Simulation summary

barium rhodate (Cmcm, No. 63) was studied in r²SCAN (remark: the magnetic order is undecided), where its largest atom-resolved magnetic moment equals 0.48 μ_B, its net magnetization equals 0.17 T, its abs(P(EF)) equals 100 % and its energy advantage of parallel spin alignment over the best alternative arrangement equals 2 meV per magnetic atom. Within r²SCAN, PtAg (I41/amd) is found to have a mean atomic volume of 16.2 Å³/atom.